compound & symmetry & theory & shear modulus [GPa] & Young's modulus [GPa] \\
\hline
GaAgSeS & Cc & r2SCAN & 19 & 51 \\